Calculated properties

MnBr3 (manganese tribromide) [#2] by r2SCAN+U+rVV10 → me* 2.70 m₀
Mg17Al12 [#217], dilute limit of V doping by r²SCAN (remark: it replaces Mg; with a chemical potential of -0.03 eV for the replaced atom) → enthalpy of dissolution of the solute from its elemental form 0.09 eV
C15 NbCo2 by vdW-DF3-opt2 → DOS within ~0.4 eV of EF 1.528 states/eV per atom
CaP4O11 [#14] by r²SCAN (remark: without LO-TO splitting) → highest phonon wavenumber at q = 0 (without LO–TO splitting) 1399 cm^-1
Sc2Si2S7 [C2/m] by GGA-PBEsol → E_f -1.09 eV per atom
La2NiPtP2 [P-6m2] by r²SCAN → G 49.2 GPa, Young's modulus E 130 GPa, Poisson's ratio 0.32, theoretical density 8.10 g/cm3, modulus of hydrostatic compression 117 GPa, Ranganathan–Ostoja-Starzewski anisotropy index 0.07
La8MgAg2 [#12] by r²SCAN → volume-normalized absorption cross section of a small nanosphere in water (400–700 nm) 19 μm²/μm³, volume-normalized absorption cross section of a small nanosphere in water (700–1350 nm) 3.8 μm²/μm³
hexagonal molybdenum ditelluride by r²SCAN → hole Fröhlich mass 1.4 m₀, Frohlich mass (electron) 0.54 m₀
La2Ni4AsP3 [#115] by r²SCAN → ρλ product along the least favorable axis 40.6 ×10⁻¹⁶ Ω m²
SrMgSn [#62] by HSE06 + spin-orbit coupling → intrinsic a-axis conductivity per unit relaxation time (σa/τ) at room temperature 2.6 ×10¹⁸ per Ω m s, intrinsic a-axis conductivity per unit relaxation time (σa/τ) at T = 600 K 4.7 ×10¹⁸ per Ω m s, intrinsic a-axis conductivity per unit relaxation time (σa/τ) at T = 900 K 7.4 ×10¹⁸ per Ω m s, undoped electrical conductivity over relaxation time along the b axis at room temperature 5.0 ×10¹⁸ per Ω m s, undoped electrical conductivity over relaxation time along the b axis at 600 K 8.9 ×10¹⁸ per Ω m s, undoped electrical conductivity over relaxation time along the b axis at 900 K 14 ×10¹⁸ per Ω m s
double perovskite Sr2DyNbO6, La incorporated on the Sr sublattice by r2SCAN with HSE06 band edges (remark: further charges may be stable) → unpaired electron count at charge +1 0.00, unpaired electron count at charge 0 1
BaMg4Ag2 [R-3m] by r²SCAN → C11 73.7 GPa, C12 30.7 GPa, C13 15.4 GPa, C33 59.8 GPa, C44 9.3 GPa, C14 3.7 GPa